{"compound": "NbSbBr", "space_group": "R3m", "method": "PBE+D3(BJ)", "volume of the unit cell (hexagonal axes) [Å³]": 214.4, "number of atoms in the cell": 9, "volume per atom [Å³]": 23.82}
{"compound": "Pb2SnSe2Te", "space_group": "Imm2", "method": "DFT-PBEsol", "volume of the conventional unit cell [Å³]": 353.0, "number of atoms in the cell": 12}
{"compound": "tetragonal BiAl2Se4", "space_group": "P4/nnc", "method": "r²SCAN+rVV10", "unit-cell volume [Å³]": 755.7, "number of atoms in the cell": 28}
{"compound": "rhombohedral TlAu2Sb", "space_group": "R-3m", "method": "PET-OMAD-S (machine-learned potential)", "volume of the unit cell (hexagonal axes) [Å³]": 279.3, "number of formula units Z": 3}
{"compound": "tetragonal K3RhAs", "space_group": "P4/nmm", "method": "DFT-PBEsol", "unit-cell volume [Å³]": 412.9, "number of atoms in the cell": 10}
{"compound": "Hf3CoRh2Bi3", "space_group": "I-4m2", "method": "DFT (r2SCAN)", "unit cell volume [Å³]": 376.6, "number of formula units Z": 2}
{"compound": "SmP3O9", "space_group": "C2221", "method": "r²SCAN+rVV10", "unit cell volume (52 atoms) [Å³]": 674.4}
{"compound": "vacancy-ordered double perovskite Cs2SnCl6", "method": "HSEsol", "volume of the unit cell [Å³]": 1125, "number of formula units Z": 4, "volume per atom [Å³]": 31.24}
{"compound": "Ca5Sn2", "space_group": "Cccm", "method": "DFT (r2SCAN)", "unit cell volume [Å³]": 910.0, "number of formula units Z": 4}
{"compound": "cubic Yb2ZnSe4", "space_group": "Fd-3m", "method": "r²SCAN+rVV10", "cell volume [Å³]": 1440, "number of formula units Z": 8, "volume per atom [Å³]": 25.71}
{"compound": "trigonal Hf2CN4", "space_group": "P-3m1", "method": "hybrid DFT (HSE06)", "unit-cell volume [Å³]": 86.13, "number of formula units Z": 1}
{"compound": "rhombohedral BaMg4Ag2Zn", "space_group": "R-3m", "method": "DFT (r2SCAN)", "unit cell volume (hexagonal axes) [Å³]": 588.0, "number of atoms in the cell": 24, "volume per atom [Å³]": 24.50}
{"compound": "orthorhombic SrNb8O14", "space_group": "Pbam", "method": "DFT (r2SCAN)", "unit cell volume (Z = 2) [Å³]": 566.3}
{"compound": "tetragonal Bi5GeS4", "space_group": "I4/m", "method": "DFT (r2SCAN)", "unit cell volume [Å³]": 532.3, "number of formula units Z": 2, "volume per atom [Å³]": 26.61}
{"compound": "trigonal Zr2InPbC", "space_group": "P-3m1", "method": "r²SCAN+rVV10", "unit cell volume (10 atoms) [Å³]": 204.4, "volume per atom [Å³]": 20.44}
{"compound": "Cd3Zn2TeS4", "space_group": "Imm2", "method": "r²SCAN+rVV10", "conventional cell volume [Å³]": 480.2, "number of atoms in the cell": 20, "volume per atom [Å³]": 24.01}